First-principles data

According to r²SCAN, LiNiP [P4/nmm] has a cell volume V of 79.83 Å³ and a number of formula units Z of 2. At the MACE-MPA-0 (machine-learned potential) level, NiMn<sub>6</sub>Pd [Pmm2, No. 25] shows a cell volume V (8 atoms) of 95.50 Å³. According to r²SCAN+rVV10, C13H14AgClN2O4S2 [P-1] has a cell volume V of 771.8 Å³ and a number of atoms in the cell of 74. According to AM05+U, AgCuCdGeSe<sub>2</sub>S<sub>2</sub> [C2, No. 5] has a cell volume V of 360.9 Å³ and a number of atoms in the cell of 16. At the r²SCAN level, La<sub>3</sub>Si<sub>2</sub>O [C2/c, No. 15] shows a cell volume V of 607.2 Å³, a number of atoms in the cell of 24 and a volume per atom of 25.30 Å³. At the r²SCAN+U+rVV10 level, CeCo2Br8 [C2/c] shows a cell volume V of 1380 Å³ and a number of formula units Z of 4. At the MACE-MPA-0 (machine-learned potential) level, Mn2SeTe [R-3m] shows a cell volume V (hexagonal axes, 12 atoms) of 263.7 Å³. According to PET-OMat-S (machine-learned potential), CoNiSi<sub>2</sub> [Pmm2, No. 25] has a cell volume V (Z = 1) of 45.66 Å³.